* LaZnGe in P63/mmc: r2SCAN meta-GGA quadrupole coupling size (Ge) 19.7 MHz, highest NQR line (Ge) 3.28 MHz
* NH4Zn(HPO4)(H2PO4) in P21/c: r2SCAN+rVV10 quadrupole coupling size (Zn) 9.86 MHz, highest NQR line (Zn) 2.80 MHz
* La2TiRh4As3 in P-4m2: r2SCAN meta-GGA quadrupole coupling size (Ti) 10.7 MHz, highest NQR line (Ti) 2.28 MHz
* Ca₂MgAg₃Sn₄ intermetallic in P4̄m2, No. 115: r2SCAN meta-GGA quadrupole coupling size (Mg) 2.97 MHz, highest NQR line (Mg) 0.892 MHz
* GeLa₂S in R3̄m, No. 166: r2SCAN+rVV10 quadrupole coupling size (Ge) 1.04 MHz, highest NQR line (Ge) 0.173 MHz, field gradient Vzz (S) -1.49 ×10²¹ V/m², field gradient's asymmetry (S) 0.00, quadrupole coupling size (S) 2.49 MHz, highest NQR line (S) 1.25 MHz
* lithium mercury oxide LiHgO in C2/m, No. 12: r2SCAN+rVV10 quadrupole coupling size (O) 5.34 MHz, highest NQR line (O) 1.58 MHz
* F₅NaS in Pnma, No. 62: r2SCAN meta-GGA quadrupole coupling size (S) 23.9 MHz, highest NQR line (S) 11.9 MHz
* SrPdAl intermetallic in Pnma, No. 62: r2SCAN meta-GGA quadrupole coupling size (Pd) 124 MHz, highest NQR line (Pd) 35.9 MHz, field gradient Vzz (Al) -1.24 ×10²¹ V/m², field gradient's asymmetry (Al) 0.66, quadrupole coupling size (Al) 4.39 MHz, highest NQR line (Al) 1.23 MHz
* BrHgIO₂Pb₂ in Cm, No. 8: r2SCAN+rVV10 quadrupole coupling size (Br) 31.2 MHz, highest NQR line (Br) 15.7 MHz
* Ca3Hf2ZrP6 in C2/m: r2SCAN meta-GGA quadrupole coupling size (Zr) 7.16 MHz, highest NQR line (Zr) 2.15 MHz
* La2Y3Pd2 in C2/m: r2SCAN meta-GGA quadrupole coupling size (Pd) 113 MHz, highest NQR line (Pd) 30.7 MHz
* calcium gold zinc nitride Ca₂AuZnN in P2₁/m, No. 11: r2SCAN meta-GGA quadrupole coupling size (N) 1.53 MHz, highest NQR line (N) 1.33 MHz
* Bi₂OSSr₅ in P4/mmm, No. 123: r2SCAN+rVV10 quadrupole coupling size (O) 2.90 MHz, highest NQR line (O) 0.869 MHz, field gradient Vzz (S) -5.06 ×10²¹ V/m², field gradient's asymmetry (S) 0.00, quadrupole coupling size (S) 8.49 MHz, highest NQR line (S) 4.25 MHz
* Fe2CoNiN in P4/mmm: r2SCAN meta-GGA quadrupole coupling size (N) 0.048 MHz, highest NQR line (N) 0.036 MHz
* hillite (Ca₂Zn(PO₄)₂·2H₂O): r2SCAN meta-GGA quadrupole coupling size (Zn) 16.8 MHz, highest NQR line (Zn) 4.93 MHz, field gradient Vzz (P) -2.02 ×10²¹ V/m², field gradient's asymmetry (P) 0.41
* neodymium cobalt boride NdCo₂B₂ in I4/mmm, No. 139: r2SCAN meta-GGA quadrupole coupling size (B) 0.922 MHz, highest NQR line (B) 0.461 MHz
* AgCuGeTe₄Zn in I4̄, No. 82: r2SCAN+rVV10 quadrupole coupling size (Ge) 3.66 MHz, highest NQR line (Ge) 0.610 MHz, field gradient Vzz (Te) 45.3 ×10²¹ V/m², field gradient's asymmetry (Te) 0.45
* IrO₆SbSr in P3̄1c, No. 163: r2SCAN meta-GGA quadrupole coupling size (Sb) 85.5 MHz, highest NQR line (Sb) 25.7 MHz, field gradient Vzz (O) -7.75 ×10²¹ V/m², field gradient's asymmetry (O) 0.99, quadrupole coupling size (O) 4.80 MHz, highest NQR line (O) 1.27 MHz
* NbCoIrGa intermetallic in I4̄m2, No. 119: r2SCAN meta-GGA quadrupole coupling size (Co) 60.8 MHz, highest NQR line (Co) 13.0 MHz, field gradient Vzz (Ga) 3.79 ×10²¹ V/m², field gradient's asymmetry (Ga) 0.00, quadrupole coupling size (Ga) 15.7 MHz, highest NQR line (Ga) 7.83 MHz
* Pd₅Zn₂In intermetallic in I4/mmm, No. 139: r2SCAN meta-GGA quadrupole coupling size (In) 22.1 MHz, highest NQR line (In) 3.68 MHz
* As₂Cs₂PbS₆ in P3̄m1, No. 164: r2SCAN+rVV10 quadrupole coupling size (S) 26.9 MHz, highest NQR line (S) 15.1 MHz
* TiCuZn6 in Amm2: r2SCAN meta-GGA quadrupole coupling size (Cu) 7.09 MHz, highest NQR line (Cu) 3.57 MHz
* gadolinium bismuth oxide GdBiO₄ in P2₁/c, No. 14: r2SCAN meta-GGA quadrupole coupling size (Bi) 121 MHz, highest NQR line (Bi) 19.8 MHz
* K2SrBe2F8 in R-3m: r2SCAN meta-GGA quadrupole coupling size (Sr) 73.8 MHz, highest NQR line (Sr) 12.3 MHz, field gradient Vzz (Be) -0.041 ×10²¹ V/m², field gradient's asymmetry (Be) 0.00, quadrupole coupling size (Be) 0.052 MHz, highest NQR line (Be) 0.026 MHz